formula, space group, system, experiment, functional, result
Sc3MnCo2C3, "Cccm, no. 66", -, -, r2SCAN, D_calc 4.74 g cm⁻³; cohesive energy (E_coh) 5.66 eV atom⁻¹; electronic DOS g(EF) 0.39 per eV per atom
ScRuP, "P-62m, no. 189", -, -, r2SCAN, D_calc 6.58 g cm⁻³; formation energy with respect to competing phases -163 meV per atom; cohesive energy (E_coh) 5.86 eV atom⁻¹; electronic DOS g(EF) 0.30 per eV per atom
PbYCl5, "C2, no. 5", -, -, r²SCAN+rVV10, D_calc 4.51 g cm⁻³; formation energy with respect to competing phases 20 meV per atom; cohesive energy (E_coh) 4.15 eV atom⁻¹
TaIr, "P4/mmm, no. 123", -, -, PBE, D_calc 19.24 g cm⁻³; formation energy with respect to competing phases -10 meV per atom; cohesive energy (E_coh) 8.33 eV atom⁻¹; electronic DOS g(EF) 0.73 per eV per atom
AcGe, "Cmcm, no. 63", -, -, r2SCAN, D_calc 8.17 g cm⁻³; formation energy with respect to competing phases 20 meV per atom; cohesive energy (E_coh) 4.52 eV atom⁻¹; electronic DOS g(EF) 0.51 per eV per atom
TiHfCP, P3m1, -, -, r2SCAN, D_calc 7.997 g cm⁻³; mean NN distance 2.317 angstrom; cell length a 3.305 angstrom; cell length c 5.912 angstrom; mean bond length between the P site and its 6 nearest neighbours 2.584 angstrom
NaNi3O6, "C2/m, no. 12", -, -, r2SCAN, D_calc 4.27 g cm⁻³; formation energy with respect to competing phases -14 meV per atom; cohesive energy (E_coh) 4.39 eV atom⁻¹
ScNiAl, "P-62m, no. 189", -, -, r2SCAN, D_calc 4.61 g cm⁻³; cohesive energy (E_coh) 4.73 eV atom⁻¹; electronic DOS g(EF) 0.84 per eV per atom
Sr2PI, "R-3m, no. 166", -, -, r²SCAN+rVV10, D_calc 4.05 g cm⁻³; formation energy with respect to competing phases -75 meV per atom; cohesive energy (E_coh) 3.90 eV atom⁻¹
Lu5Fe2O12, "C2, no. 5", -, -, r²SCAN+U, D_calc 8.59 g cm⁻³; formation energy with respect to competing phases 7 meV per atom
TlHgCl3, "Pnma, no. 62", -, -, r2SCAN, D_calc 5.95 g cm⁻³; formation energy with respect to competing phases -14 meV per atom; cohesive energy (E_coh) 2.27 eV atom⁻¹
GdPt2BeSi, "I4mm, no. 107", -, -, r2SCAN, D_calc 12.08 g cm⁻³; formation energy with respect to competing phases 50 meV per atom; cohesive energy (E_coh) 5.78 eV atom⁻¹; electronic DOS g(EF) 0.31 per eV per atom
LiMgPtP, "F-43m, no. 216", -, -, r2SCAN, D_calc 7.52 g cm⁻³; cohesive energy (E_coh) 3.70 eV atom⁻¹; electronic DOS g(EF) 0.097 per eV per atom
Mg2Pd4HgBi, P4/mmm, -, -, r2SCAN, D_calc 10.54 g cm⁻³; formation energy with respect to competing phases 64 meV per atom; cohesive energy (E_coh) 3.27 eV atom⁻¹; electronic DOS g(EF) 0.39 per eV per atom
Tl2Sn2S3, C2/c, -, Tl2Sn2S3 (monoclinic): density = 6.54 g/cm³, r2SCAN, D_calc 6.14 g cm⁻³; formation energy with respect to competing phases -14 meV per atom; cohesive energy (E_coh) 3.27 eV atom⁻¹
Ni4Ge3P9, "P1, no. 1", spin-paired calculation, -, r2SCAN, D_calc 4.92 g cm⁻³; cohesive energy (E_coh) 4.07 eV atom⁻¹; electronic DOS g(EF) 0.302 per eV per atom
MnRu4Si3, "P4/mmm, no. 123", -, -, PBE, D_calc 8.84 g cm⁻³; cohesive energy (E_coh) 6.11 eV atom⁻¹; electronic DOS g(EF) 0.43 per eV per atom
AuCu3-type YTl3, Pm-3m, -, -, r2SCAN, D_calc 11.01 g cm⁻³; formation energy with respect to competing phases -24 meV per atom; cohesive energy (E_coh) 2.89 eV atom⁻¹; electronic DOS g(EF) 0.49 per eV per atom
Ho2ThMgAs4, "P4/mmm, no. 123", -, -, PBEsol, D_calc 7.63 g cm⁻³; electronic DOS g(EF) 0.22 per eV per atom
Nb5GaSn2, "I4/mcm, no. 140", -, -, r2SCAN, D_calc 8.73 g cm⁻³; formation energy with respect to competing phases -30 meV per atom; cohesive energy (E_coh) 5.50 eV atom⁻¹; electronic DOS g(EF) 0.55 per eV per atom
La3GdO6, "Pm, no. 6", -, -, r2SCAN, D_calc 7.00 g cm⁻³; formation energy with respect to competing phases 17 meV per atom; cohesive energy (E_coh) 6.96 eV atom⁻¹
calcium cyanamide, "R-3m, no. 166", -, density = 2.3 g/cm³ (given as specific gravity), r²SCAN+rVV10, D_calc 2.32 g cm⁻³; formation energy with respect to competing phases -451 meV per atom; cohesive energy (E_coh) 5.94 eV atom⁻¹
Mn7O12, "P-1, no. 2", -, -, PBE, D_calc 4.80 g cm⁻³; formation energy with respect to competing phases 4 meV per atom; cohesive energy (E_coh) 5.08 eV atom⁻¹; electronic DOS g(EF) 0.08 per eV per atom
CaCdN, "P4/nmm, no. 129", -, -, r2SCAN, D_calc 5.25 g cm⁻³; formation energy with respect to competing phases 42 meV per atom; cohesive energy (E_coh) 3.18 eV atom⁻¹; electronic DOS g(EF) 0.42 per eV per atom